NaGaPb<sub>2</sub> [C222<sub>1</sub>] was studied in r²SCAN+rVV10, where its density equals 7.19 g/cm³, its energy above competing phases equals 89 meV/atom, its cohesive energy equals 2.67 eV/atom and its states at Fermi level equals 0.07 per eV per atom.
RbI<sub>2</sub>Cl [P4/mmm] was studied in rev-vdW-DF2, where its density equals 3.38 g/cm³ and its energy above competing phases equals 82 meV/atom.
Cs<sub>4</sub>MgI<sub>6</sub> [R-3c] was studied in r²SCAN, where its density equals 3.96 g/cm³, its energy above competing phases equals 14 meV/atom and its cohesive energy equals 2.73 eV/atom.
Cu<sub>2</sub>AlInTe<sub>4</sub> [I-4] was studied in GGA-PBEsol, where its density equals 5.730 g/cm³, its mean distance to the nearest neighbour equals 2.595 Å, its lattice constant a equals 6.092 Å, its lattice constant c equals 12.17 Å, its mean distance from In to its 4 nearest neighbours equals 2.803 Å and its mean distance from Al to its 4 nearest neighbours equals 2.648 Å.
Within r²SCAN+rVV10, K<sub>2</sub>Hg<sub>3</sub>Se<sub>4</sub> [Pbcn] is found to have a formation energy of -0.70 eV per atom.
LiLaCdSb<sub>2</sub> [P3m1] was studied in r²SCAN, where its net magnetic moment equals 0.00 μB per atom.
LiBeBO3 [P-6c2] was studied in HSE, where its calculated band gap equals 6.61 eV.
antifluorite Rb2Se [Fm-3m] was studied in r²SCAN+rVV10, where its shear modulus equals 7 GPa and its Young's modulus equals 17 GPa.
Within r²SCAN, ordered In<sub>0.5</sub>Al<sub>0.5</sub>N [P3m1] is found to have a calculated smallest direct gap of 1.377 eV. In experiments on In0.5Al0.5N (alloy, wurtzite, P63mc), the optical gap is 2.56 eV (film, sputtered on sapphire, degenerate n-type 10^20-10^21 cm-3, Burstein-Moss shifted).
Within DFT-LDA, ScPb<sub>3</sub>S<sub>4</sub> [Pm-3m] is found to have a formation energy of -0.81 eV per atom.
Li<sub>3</sub>Ga<sub>2</sub> [R-3m] (+1.8% shear deformation between [0001] and [11-20]) was studied in GGA-PBE, where its density of states within about 0.2 eV of the Fermi level equals 0.180 states/eV per atom, its Drude plasma energy (mean over directions) equals 5.709 eV and its resistivity times mean free path, ρλ (mean over directions) equals 15.23 10⁻¹⁶ Ω m².
Within r²SCAN, YScAl2N4 [P4mm] is found to have a volume of 11.1 Å³ per atom.
K2NiF4-type barium orthostannate (under uniaxial strain of +1.6% in the [001] direction) was studied in GGA-PBEsol (remark: doubtful), where its hole mass (harmonic mean over directions) equals 1.759 m_e.
ordered K<sub>0.75</sub>Li<sub>0.25</sub> [Fm-3m] was studied in DFT-LDA, where its volume equals 50.1 Å³ per atom.
Within GGA-PBE, Be<sub>3</sub>MgO<sub>4</sub> [I-42m] is found to have a lowest optical phonon at the zone centre (negative if imaginary) of 338.1 cm⁻¹.
BaZnCl<sub>4</sub> [Pnna] was studied in HSE, where its calculated least direct gap equals 6.27 eV.